Computed values

- La<sub>2</sub>Al<sub>4</sub>O<sub>9</sub> [Pbam, orthorhombic]: r²SCAN conventional cell volume 363.3 Å³, number of formula units Z 2
- CsAgFeF6 [Pnma]: r2SCAN+U conventional cell volume 587.2 Å³, number of atoms in the cell 36, volume per atom 16.31 Å³
- CaPbTi2O6 [Pmm2]: PBEsol conventional cell volume 126.6 Å³, number of formula units Z 1, volume per atom 12.66 Å³
- Fe4Co3Pt2 [Imm2]: r²SCAN conventional cell volume 226.7 Å³, number of formula units Z 2
- NiRhSi<sub>4</sub> [P4/mmm, tetragonal]: LDA conventional cell volume (Z = 1) 81.80 Å³
- GePb<sub>3</sub>C<sub>3</sub>Sn [Pmm2, orthorhombic]: PBEsol conventional cell volume 163.0 Å³, number of atoms in the cell 8, volume per atom 20.38 Å³
- SrAu<sub>2</sub>In<sub>2</sub> [P4/nmm, tetragonal]: PBEsol conventional cell volume 243.9 Å³, number of formula units Z 2
- Zr<sub>5</sub>TaSi<sub>4</sub> [P4/m, tetragonal]: vdW-DF3-opt1 conventional cell volume (10 atoms) 178.8 Å³, volume per atom 17.88 Å³
- SrGa<sub>2</sub> [P6/mmm, hexagonal]: r²SCAN conventional cell volume (3 atoms) 76.95 Å³, volume per atom 25.65 Å³
- Ga<sub>3</sub>B<sub>2</sub>As<sub>5</sub> [Imm2, orthorhombic]: r²SCAN conventional cell volume (20 atoms) 375.2 Å³, volume per atom 18.76 Å³
- Ba<sub>3</sub>La<sub>2</sub>Ge<sub>2</sub>Se<sub>4</sub> [R-3m, rhombohedral]: PBEsol conventional cell volume (hexagonal axes) 991.0 Å³, number of formula units Z 3, volume per atom 30.03 Å³
- Ag<sub>4</sub>BrCl<sub>3</sub> [Pm-3m, cubic]: SevenNet-0 (machine-learned potential) conventional cell volume 183.9 Å³, number of formula units Z 1, volume per atom 22.99 Å³
- Sc<sub>4</sub>SnTe<sub>4</sub> [C2/m, monoclinic]: PBEsol conventional cell volume 482.3 Å³, number of formula units Z 2
- 1T-HfSe<sub>2</sub>: r2SCAN+D3(BJ) conventional cell volume (Z = 1) 75.27 Å³
- Cs<sub>2</sub>Pb<sub>2</sub>BrCl<sub>5</sub> [I4/mmm, tetragonal]: PBEsol conventional cell volume 724.7 Å³, number of formula units Z 2
- Al5C3N [R-3m]: r²SCAN conventional cell volume (hexagonal axes) 610.7 Å³, number of formula units Z 6